{"formula": "Hf2RuNi", "sg": "P4/mmm", "xc": "PBEsol", "cell volume V (4 atoms) [Å³]": 64.21}
{"formula": "orthorhombic AgPdSr", "sg": "Imma, no. 74", "xc": "r²SCAN", "cell volume V [Å³]": 261.2, "number of formula units Z": 4}
{"formula": "tetragonal Ga2GeZr", "sg": "I4/mmm, no. 139", "xc": "r²SCAN", "cell volume V [Å³]": 138.7, "number of formula units Z": 2}
{"formula": "orthorhombic CuK2NbS4", "sg": "Fddd, no. 70", "xc": "PBE", "cell volume V (Z = 8) [Å³]": 1760}
{"formula": "monoclinic BiPb2SbSe5", "sg": "Cm, no. 8", "xc": "PET-MAD-S 1.6 (machine-learned potential)", "cell volume V (18 atoms) [Å³]": 560.0}
{"formula": "MgAl2H8", "sg": "C2/m", "xc": "vdW-DF-cx", "cell volume V (22 atoms) [Å³]": 205.3}
{"formula": "monoclinic B3In2N3P2", "sg": "Cm, no. 8", "xc": "PET-OMat-S (machine-learned potential)", "cell volume V (20 atoms) [Å³]": 238.0, "volume per atom [Å³]": 11.90}
{"formula": "ScSF", "sg": "P4/nmm", "xc": "PET-OMat-S (machine-learned potential)", "cell volume V [Å³]": 83.82, "number of atoms in the cell": 6}
{"formula": "cubic CaO12Pu3Rb4", "sg": "Im-3m, no. 229", "xc": "r²SCAN", "cell volume V (40 atoms) [Å³]": 635.2, "volume per atom [Å³]": 15.88}
{"formula": "monoclinic C13H15Cl4NO4", "sg": "P21, no. 4", "xc": "r2SCAN+rVV10", "cell volume V [Å³]": 797.7, "number of atoms in the cell": 74}
{"formula": "triclinic F8Hg2LiTa", "sg": "P-1, no. 2", "xc": "HSE06", "cell volume V [Å³]": 227.2, "number of formula units Z": 1}
{"formula": "monoclinic ordered Mg2.5Zn0.5Sb2", "sg": "Pm, no. 6", "xc": "r²SCAN", "cell volume V [Å³]": 253.6, "number of atoms in the cell": 10, "volume per atom [Å³]": 25.36}
{"formula": "rhombohedral Cl6MgTi", "sg": "R-3, no. 148", "xc": "r²SCAN", "cell volume V (hexagonal axes) [Å³]": 540.2, "number of formula units Z": 3, "volume per atom [Å³]": 22.51}
{"formula": "orthorhombic AsCr2P", "sg": "Pmn21, no. 31", "xc": "PBEsol", "cell volume V [Å³]": 101.7, "number of formula units Z": 2}
{"formula": "rhombohedral Au2CdLi4Sn", "sg": "R3m, no. 160", "xc": "MACE-MPA-0 (machine-learned potential)", "cell volume V (hexagonal axes, 24 atoms) [Å³]": 418.4}
{"formula": "YScPt4Al2", "sg": "P-6m2", "xc": "PET-OMat-S (machine-learned potential)", "cell volume V (Z = 1) [Å³]": 145.1}